First-principles data

According to r2SCAN+rVV10, monoclinic Ba7Sb4O in C2/m has an average QTAIM atomic volume of Ba of 32.6 Å^3, an average QTAIM atomic volume of Sb of 62.3 Å^3 and an average QTAIM atomic volume of O of 24.1 Å^3. At the DFT-r2SCAN level, rhombohedral Ga3VO7 in R3m (+1% biaxial strain in the (11-20) plane) shows a lowest zone-centre optic mode frequency (negative when imaginary) of 41.07 cm-1, an average ε∞ of 3.891 and a polarization-averaged long-wavelength refractive index of 1.973.